Simulation summary

Formula & Space group & Theory & Magnitude of C$_Q$(Sb) [MHz] & Maximum antimony nuclear quadrupole resonance (NQR) frequency [MHz] \\
\hline
cesium potassium gold antimonide (Cs$_3$K$_2$AuSb$_2$) & R$\bar{3}$m, rhombohedral & r²SCAN+rVV10 & 183 & 54.8 \\